Calculated properties

Compound  Space group  Theory  Result
LaPtO4  P-1  r2SCAN  volume of the unit cell 86.45 Å³; number of atoms in the cell 6
Y3Sc3InN7  R3m  PBEsol  unit cell volume (hexagonal axes) 533.4 Å³; number of atoms in the cell 42